Simulation summary

1. monoclinic Cs3MoO3 [C2/m, monoclinic]: DFT-r2SCAN ρ 5.34 g/cc, energy relative to competing phases 217 meV/atom, cohesive energy 3.81 eV per atom
2. monoclinic Bi3Ca2Mg4Sb [Cm, monoclinic]: DFT-PBE ρ 5.089 g/cc, average nearest-neighbor distance ⟨dNN⟩ 2.994 angstrom, lattice parameter a 17.45 angstrom, b lattice parameter 4.764 angstrom, lattice parameter c 8.245 angstrom, conventional-cell β 118.2 degrees